Ir3Ti2Zr (P4/mmm); r2SCAN (remark: metallic, and in good metals electrons carry most of the heat); K/G: 2.62; speed of longitudinal sound waves: 5.04 km/s; transverse elastic wave velocity vt: 2.53 km/s; Debye velocity: 2.84 km/s; Debye temperature: 338 K; minimal lattice thermal conductivity (k_min): 0.90 W/(m K)
F8Mn2Na8O3Zn (Cm); r2SCAN+U; largest local moment: 4.24 μ_B; saturation magnetic polarisation Js: 0.00 T; energy advantage of parallel spin alignment over the best alternative arrangement: -47 meV per magnetic atom
CaCuAgGe2 (I-4m2); r2SCAN; heat of formation: -0.33 eV atom⁻¹
Ga2AsP (112) [zincblende (110)] grown on hexagonal MoS2 (0001); r2SCAN+rVV10; work of separation W_sep: 0.26 J/m^2; shortest nearest-neighbor distance across the interface: 3.43 angstrom; interface dipole (ID): -0.12 eV
CSc6Sn2 (Fm-3m); r2SCAN; Sc 3d orbital occupancy per atom: 1.8; occupied Sc 3d band center relative to the Fermi level: -1.91 eV; Sn 5s orbital occupancy per atom: 1.4; occupied Sn 5s band center relative to the Fermi level: -8.09 eV; Sn 5p orbital occupancy per atom: 3.5; occupied Sn 5p band center relative to the Fermi level: -2.75 eV
Ag2HgGeTe4 (I-4); r2SCAN+rVV10; cell volume per atom: 31.7 A^3/atom
Ag2CoPt3Sc2 (Fmmm); PBEsol; density of states within about 0.4 eV of the Fermi energy: 0.533 states/eV per atom; spin polarisation of the electronic states near the Fermi level: -59.69 %; Hill-averaged shear modulus GH: 80.67 GPa; VRH Young's modulus: 209.5 GPa; maximum zone-centre phonon frequency ω_max of the modelled cell: 251.2 cm-1; highest spin magnetic moment among all atomic sites: 0.762 μ_B
NaBC4O8 (Cmcm), at 300 K; r2SCAN; cubic anharmonic force as a percentage of the harmonic force at classical thermal displacements: 12
SrCu3As2 (C2/m); r2SCAN; ratio of absorption cross-section to particle volume for a small sphere suspended in water at wavelengths of 400 to 700 nm: 14 μm²/μm³; ratio of absorption cross-section to particle volume for a small sphere suspended in water at wavelengths of 700 to 1350 nm: 8.2 μm²/μm³
AgCl6Cs2Yb (Fm-3m); HSE06; size of the largest magnetic moment inside any ytterbium atomic sphere: 0.98 μ_B
Co4O12RaSr3 (P1); r2SCAN+U; magnetic moment: 0.00 Bohr magnetons per atom
Cl2CuO2Pb2 (I4/mmm); r2SCAN+rVV10; density of states within about 0.2 eV of the Fermi energy: 0.141 states/eV per atom
Ba2Cs3Se6U (C2/m); r2SCAN+rVV10; electron m* (∥ b): 4.5 m_0; conduction-band effective mass at 2° from the a axis: 11 m_0; me* at 2° from the ab-plane normal: 17 m_0
half-Heusler AsIrTi; PBEsol; heat of formation: -0.84 eV atom⁻¹
Al2AuLaPt (P4/nmm), (100) facet, 8.7 Å thick layer; r2SCAN+SOC (remark: doubtful: it includes the strain energy of another functional's geometry); surface energy per unit area: 1.29 J/m^2
O8PbZr3 (I-42m), valence-band holes; r2SCAN + spin-orbit coupling; maximum power factor per unit relaxation time (PF/τ) at room temperature: 21 ×10¹⁰ W/(m K² s); maximum power factor per unit relaxation time (PF/τ) at 600 K: 39 ×10¹⁰ W/(m K² s); maximum power factor per unit relaxation time (PF/τ) at 900 K: 46 ×10¹⁰ W/(m K² s)
In2MgS2Se2 (R-3m); r2SCAN + spin-orbit coupling; intrinsic σ/τ along the a axis at 900 K: 0.00055 ×10¹⁸ per Ω m s; c-axis electrical conductivity per relaxation time σ/τ of the undoped material at 900 K: 0.00033 ×10¹⁸ per Ω m s
CuPd2Sn (Pmmm); PET-MAD-S 1.6 (machine-learned potential); heat of formation: -0.33 eV atom⁻¹
calcium chromate (CaCrO4) (Cmcm); r2SCAN; electron DOS mass mde: 1.6 m_0; NC (300 K): 5e+19 per cm³; energy difference between the first and second conduction bands: 0.15 eV; effective mass (holes): 3.5 m_0; effective hole mass for density of states calculations: 4.3 m_0; Nv at room temperature: 2.2e+20 per cm³
Sc6SiTe5 (C2/m); SevenNet-0 (machine-learned potential) (remark: without LO-TO splitting); highest-frequency Γ mode without LO–TO splitting: 312 cm-1
FeSiSr (P4/nmm); r2SCAN+rVV10; average Bader volume of Sr: 25.5 Å³; average Bader volume of Fe: 14.2 Å³; average Bader volume of Si: 32.3 Å³
Ba3CrN3 (P6_3/m); r2SCAN; average Ba Bader charge: 1.26 e; average Cr Bader charge: 1.13 e; average N Bader charge: -1.56 e
CuMn4Pd3 (P4/mmm); PBEsol (remark: not the ground state); highest spin magnetic moment among all atomic sites: 3.950 μ_B
CuRhZr2 (P2_1/m); r2SCAN; elastic modulus c44: 62.4 GPa; elastic modulus c55: 25.4 GPa; elastic modulus c66: 68.2 GPa; elastic modulus c15: 23.2 GPa; elastic modulus c25: -5.4 GPa; elastic modulus c35: -3.0 GPa